formula; space group; functional; result; measured
K₃AgO₂; Ibam; r²SCAN; "D_calc 3.50 g cm⁻³; cohesive energy Ec 2.90 eV/atom"; K3AgO2 (P212121): density 3.45 g/cm³ (single crystal)
CsGdPt₄Ga₂; P6̄m2; r²SCAN; "D_calc 10.94 g cm⁻³; cohesive energy Ec 4.86 eV/atom; DOS(EF) 0.41 per eV per atom"; -
KAs₂F₇; Fmm2; r²SCAN+rVV10; "D_calc 3.38 g cm⁻³; signed distance to the hull of all other phases (positive above) 32 meV/atom; cohesive energy Ec 3.79 eV/atom"; -
Tl3Zn2F7; Cmmm; r²SCAN; "D_calc 7.73 g cm⁻³; signed distance to the hull of all other phases (positive above) 9 meV/atom; cohesive energy Ec 3.52 eV/atom"; -
Sr2NbO4; P4/mmm; r²SCAN+rVV10; "D_calc 5.39 g cm⁻³; signed distance to the hull of all other phases (positive above) 36 meV/atom; cohesive energy Ec 6.24 eV/atom; DOS(EF) 0.16 per eV per atom"; -
ZnHfNb₂O₈; P2; r²SCAN; "D_calc 6.66 g cm⁻³; signed distance to the hull of all other phases (positive above) 12 meV/atom; cohesive energy Ec 6.54 eV/atom"; -
Li₅Cu₂Ge₂; P3̄m1; r²SCAN; "D_calc 4.11 g cm⁻³; signed distance to the hull of all other phases (positive above) -4 meV/atom; cohesive energy Ec 2.92 eV/atom; DOS(EF) 0.13 per eV per atom"; -
NaCl₃; Pnma; r²SCAN; "D_calc 2.25 g cm⁻³; signed distance to the hull of all other phases (positive above) 72 meV/atom; cohesive energy Ec 2.27 eV/atom"; -
CrMoO₃; R3c; r²SCAN; "D_calc 6.14 g cm⁻³; signed distance to the hull of all other phases (positive above) 133 meV/atom; cohesive energy Ec 5.56 eV/atom"; -
MoSi2-type Zr₂Pd; I4/mmm; r²SCAN; "D_calc 7.99 g cm⁻³; signed distance to the hull of all other phases (positive above) -37 meV/atom; cohesive energy Ec 5.65 eV/atom; DOS(EF) 0.61 per eV per atom"; Zr2Pd (amorphous): density 7.85 g/cm³ (melt-spun metallic glass, nominal composition)
Mg₃VO₄; R3̄m; r²SCAN; "D_calc 4.14 g cm⁻³; signed distance to the hull of all other phases (positive above) 6 meV/atom; cohesive energy Ec 5.43 eV/atom"; -
SmPtH₅; Pmc2₁; r²SCAN; D_calc 8.70 g cm⁻³; -